## TlYS2 (No. 166)
r2SCAN+rVV10 results
net magnetic moment: 0.00 μB/formula unit

## KAgTe (P4/nmm)
r2SCAN+rVV10 results
net magnetic moment: 0.00 μB/formula unit

## Fe3RhAl4 (No. 123)
r²SCAN results
net magnetic moment: 0.00 μB/formula unit

## Ti3Te2S4 (No. 164)
r2SCAN+rVV10 results
net magnetic moment: 0.00 μB/formula unit

## CaMnSSe (No. 160)
GGA-PBEsol results
remark: not the ground state
net magnetic moment: 4.99 μB/formula unit

## barium digermanide (BaGe2) (No. 212)
r²SCAN results
net magnetic moment: 0.00 μB/formula unit

## TiCo2Al (No. 123)
r²SCAN results
remark: another spin order may be lower
net magnetic moment: 1.01 μB/formula unit

## KTaSiO5 (No. 8)
PBE0 results
net magnetic moment: 0.00 μB/formula unit

## CrAu5 (No. 65)
BLYP results
remark: other calculations of this phase find no net moment
net magnetic moment: 4.27 μB/formula unit

## SrGe3 (No. 139)
r²SCAN results
net magnetic moment: 0.00 μB/formula unit

## Ta3Ru4Ge (No. 229)
GGA-PBEsol results
net magnetic moment: 0.00 μB/formula unit

## LaAlTeO6 (No. 149)
HSE results
net magnetic moment: 0.00 μB/formula unit